DFT results

Calculations on CuLuSrSe3 (No. 63) with r2SCAN+rVV10 yield a ΔHf of -1.8 eV atom⁻¹.
Calculations on MnSr2O3F (No. 129) with r2SCAN+U+rVV10 yield a ΔHf of -3.0 eV atom⁻¹.
With RPBE, we obtain for AlMnVC (No. 187) (remark: doubtful: it includes the strain energy of another functional's geometry) a ΔHf of -0.3 eV atom⁻¹.
Calculations on HfAgRbTe3 (No. 63) with r2SCAN+rVV10 yield a ΔHf of -0.9 eV atom⁻¹.
Calculations on In2La2N3F3 (No. 6) with r²SCAN yield a ΔHf of -1.9 eV atom⁻¹.
Calculations on Hf2TeBr6 (No. 12) (no spin) with r2SCAN+rVV10 yield a ΔHf of -1.4 eV atom⁻¹.
Calculations on LiSiBO4 (No. 82) with HSE yield a ΔHf of -2.7 eV atom⁻¹.
With r2SCAN+rVV10, we obtain for Ni2Th2I (No. 187) a ΔHf of -0.7 eV atom⁻¹.
With GGA-PBE, we obtain for MoTaN2 (No. 187) a ΔHf of -0.7 eV atom⁻¹.
With GGA-PBE, we obtain for Mo2W3Ge4Si6 (No. 107) a ΔHf of -0.2 eV atom⁻¹.
With GGA-PBEsol, we obtain for Ti2ZrWN2 (No. 38) a ΔHf of -1.1 eV atom⁻¹.
With PET-OMat-S (machine-learned potential), we obtain for TiSi2C3 (No. 156) a ΔHf of -0.1 eV atom⁻¹.
Calculations on B2 RuV with optB88-vdW yield a ΔHf of -0.2 eV atom⁻¹.
With r2SCAN+rVV10, we obtain for Cd3Tl2Se4 (No. 134) a ΔHf of -0.5 eV atom⁻¹.
With r²SCAN, we obtain for Li3BaMg (Cm) a ΔHf of 0.0 eV atom⁻¹.
Calculations on Sr2Sc6O3 (I4/mmm) with r²SCAN yield a ΔHf of -1.3 eV atom⁻¹.